DFT results

trigonal Sc3AgGa2 (No. 164) by r²SCAN => σ_abs/V for a small spherical nanoparticle in water at λ = 400–700 nm 16 μm²/μm³, σ_abs/V for a small spherical nanoparticle in water at λ = 700–1350 nm 5.3 μm²/μm³
monoclinic Mg5Rh2Zn5 (No. 12) by r²SCAN => σ_abs/V for a small spherical nanoparticle in water at λ = 400–700 nm 17 μm²/μm³, σ_abs/V for a small spherical nanoparticle in water at λ = 700–1350 nm 5.7 μm²/μm³
hexagonal Mn2AlC (No. 194) by r²SCAN => σ_abs/V for a small spherical nanoparticle in water at λ = 400–700 nm 12 μm²/μm³, σ_abs/V for a small spherical nanoparticle in water at λ = 700–1350 nm 4.8 μm²/μm³
cubic Rh2CuIn (No. 225) by r²SCAN => σ_abs/V for a small spherical nanoparticle in water at λ = 400–700 nm 18 μm²/μm³, σ_abs/V for a small spherical nanoparticle in water at λ = 700–1350 nm 6.8 μm²/μm³